Calculated properties

HgSrNa2Sb2 [P3m1] by PBEsol, quasi-harmonic to first order, at constant pressure, with the electrons' part, if any -> Cp at 300 K (PBEsol) 151.2 J/(mol K)
Al9Co2Ba [P6/mmm], element: Al by PBEsol, harmonic -> top-to-bottom frequency ratio of the lowest-lying gap in the PBEsol phonon spectrum (1 when there is no gap) 1.31, E_ZPE from PBEsol phonons 44.6 meV atom⁻¹, PBEsol vibrational entropy S_vib at 298 K 306 J/(mol K), PBEsol aluminum phonon band center 259 cm-1, PBEsol ⟨F⟩ of Al 120 N/m, 1D u_rms (Al, 0 K, PBEsol) 0.0529 Å
Te6O11Cl2 [P21] by a learned potential, harmonic, on a structure that the potential relaxed and DFT didn't -> MLIP ratio of the top to the bottom of the first phonon gap (1 if gapless) 1.34, zero-point vibrational energy (ZPVE) from a machine-learning interatomic potential 58.0 meV atom⁻¹, vibrational entropy at 298 K by a learned potential 475 J/(mol K)
alpha-Sn [Fd-3m] by DFT (PBEsol) -> molar heat capacity at constant pressure and 300 K 24.23 J/(mol K), entropy (298.15 K) 44.19 J/(mol K); vs expt.: heat capacity = 25.8 J/(mol K) (grey, 298 K), standard entropy = 44.8 J/(mol K) (gray, diamond, 298 K, third-law calorimetry)